First-principles data

According to GGA-PBEsol, Li₂Sb₂O₃Te₃ (space group R3) has a unit-cell volume (hexagonal axes) of 617.8 Å³ and a number of formula units Z of 3.